{"compound": "BaMgPdZn2", "space_group": "Imm2", "method": "r2SCAN meta-GGA", "hyperbolic window width [eV]": 0.00, "mean imaginary dielectric constant ε₂ due to interband transitions at wavelengths of 800 to 2500 nm": 48}
{"compound": "Y₆P₃SeS₂", "space_group": "C2/m, #12", "method": "r2SCAN meta-GGA", "hyperbolic window width [eV]": 0.00, "mean imaginary dielectric constant ε₂ due to interband transitions at wavelengths of 800 to 2500 nm": 3.1}
{"compound": "AcIr₃Ge₂", "space_group": "P6/mmm, #191", "method": "r2SCAN meta-GGA", "hyperbolic window width [eV]": 0.30, "mean imaginary dielectric constant ε₂ due to interband transitions at wavelengths of 800 to 2500 nm": 27}
{"compound": "MgMnPt₆", "space_group": "P4/mmm, #123", "method": "r2SCAN meta-GGA", "hyperbolic window width [eV]": 0.00, "mean imaginary dielectric constant ε₂ due to interband transitions at wavelengths of 800 to 2500 nm": 43}